DFT results

According to DFT (LDA), Li2BaSe2 in P-3m1 has a unit cell volume of 119.5 Å³ and a number of atoms in the cell of 5.
According to PET-OMat-S+D3(BJ) (machine-learned potential), BiOsSb in No. 31 has a unit cell volume of 136.4 Å³ and a number of atoms in the cell of 6.